First-principles data

* orthorhombic GdBi₃O₄Cl₄ (Pmm2, #25): r2SCAN+rVV10 theoretical band gap Eg 3.20 eV
* cubic Ti₃NbN (Pm3̄m, #221): r2SCAN+SOC near-Fermi-level density of states (DOS, window half-width ≈ 0.4 eV) 0.606 states/eV per atom
* monoclinic Sc₂Mn₄Ga₃C₃ (C2/c, #15): r²SCAN DOS at the Fermi level 0.33 per eV per atom
* Ga2AlInN2As2 (Pm): LAK near-Fermi-level density of states (DOS, window half-width ≈ 0.4 eV) 0.016 states/eV per atom